Calculated properties

With r2SCAN+U, we obtain for NaV₂O₃ [P1, no. 1] a magnetic moment of 0.00 μB/formula unit.

With DFT-r2SCAN, we obtain for SmS (samarium monosulfide) [Fm-3m, no. 225] (remark: 4f moments left out) a magnetic moment of 0.00 μB/formula unit.